According to DFT-r2SCAN, ScV3Ru4 (space group P4/mmm) has an energy above hull of 37 meV/atom, a cohesive energy of 5.79 eV/atom, a states at Fermi level of 0.86 per eV per atom, an unenhanced Sommerfeld coefficient of 16.24 mJ/(mol K²) and a density of 8.90 g/cm³.
According to PBEsol+DMFT, the (110) surface of TiNi8 (space group I4/mmm) (15.8 Å film) has an electronic heat capacity coefficient γ of 83.259 mJ/(mol K²).
At the DFT-r2SCAN level, tetragonal PtV (space group P4/mmm, No. 123) shows a vibrational entropy (50 K) of 5.2 J/(mol K), a vibrational entropy (100 K) of 20.0 J/(mol K), a vibrational entropy (200 K) of 46.4 J/(mol K), a vibrational entropy (298 K) of 64.4 J/(mol K), a vibrational entropy (600 K) of 98.2 J/(mol K) and a vibrational entropy (1000 K) of 123.4 J/(mol K).
According to DFT-r2SCAN, tetragonal Sn<sub>4</sub>AgCu<sub>3</sub>Ca<sub>2</sub> (space group P-4m2, No. 115) has an energy above hull of 42 meV/atom, a cohesive energy of 3.47 eV/atom, a states at Fermi level of 0.36 per eV per atom, an unenhanced Sommerfeld coefficient of 8.5 mJ/(mol K²), a density of 6.50 g/cm³ and a formation energy with spin-orbit coupling of -0.296 eV/atom.
According to DFT-r2SCAN, Cu<sub>7</sub>In<sub>3</sub> in which platinum replaces 7 of 28 copper atoms (remark: it fails the test of stability) has a volume change on forming from the elements of -8.91 %, a heat of formation of -0.214 eV/atom and an energy above competing phases of 0.076 eV/atom.
At the PBEsol+DMFT level, Mo2Co3Cu (space group P-6m2) shows an electronic heat capacity coefficient γ of 24.468 mJ/(mol K²).
At the DFT-r2SCAN level, tetragonal Cu<sub>4</sub>Pd<sub>3</sub>Mn (space group I4/mmm, No. 139) shows an energy above hull of 64 meV/atom, a cohesive energy of 4.06 eV/atom, a states at Fermi level of 0.42 per eV per atom, an unenhanced Sommerfeld coefficient of 7.92 mJ/(mol K²) and a density of 9.84 g/cm³.
According to PBEsol+DMFT at 600 K with a fixed double counting, triclinic NbTaTe<sub>4</sub> (space group P1, No. 1) has a magnetic ions' share of the states at the poorer edge of the gap by DMFT, taken as 0 if there is no gap or a wide band sets it of 0.00 % and an electronic heat capacity coefficient by DMFT of 5.88 mJ/(mol K²).
According to DFT-r2SCAN, SmZrF7 (space group P21/c) has a vibrational entropy (50 K) of 21.6 J/(mol K), a vibrational entropy (100 K) of 72.9 J/(mol K), a vibrational entropy (200 K) of 168.3 J/(mol K), a vibrational entropy (298 K) of 240.3 J/(mol K), a vibrational entropy (600 K) of 383.4 J/(mol K) and a vibrational entropy (1000 K) of 495.0 J/(mol K).
According to DFT-r2SCAN, orthorhombic Ba<sub>3</sub>SiO (space group Imma, No. 74) has a lowest optical phonon at the zone centre (negative if imaginary) of 13.17 cm⁻¹, a mean linear thermal expansion coefficient at 300 K of 12.73 10⁻⁶/K, a mean Grüneisen parameter at 300 K of 1.225, a heat capacity at constant pressure at 300 K of 121.30 J/(mol K) and an entropy at 298.15 K of 215.35 J/(mol K).
At the DFT-r2SCAN level, orthorhombic ScAgSrSe<sub>2</sub>S (space group Cmcm, No. 63) shows an isochoric heat capacity (50 K) of 59.4 J/(mol K), an isochoric heat capacity (100 K) of 106.8 J/(mol K), an isochoric heat capacity (200 K) of 135.6 J/(mol K), an isochoric heat capacity (298 K) of 142.8 J/(mol K), an isochoric heat capacity (600 K) of 148.2 J/(mol K) and an isochoric heat capacity (1000 K) of 148.8 J/(mol K).
At the DFT-r2SCAN level, Heusler SnMnCu<sub>2</sub> shows an energy above hull of 71 meV/atom, a cohesive energy of 3.56 eV/atom, a states at Fermi level of 0.25 per eV per atom, an unenhanced Sommerfeld coefficient of 2.40 mJ/(mol K²), a density of 8.38 g/cm³ and a formation energy with spin-orbit coupling of 0.007 eV/atom.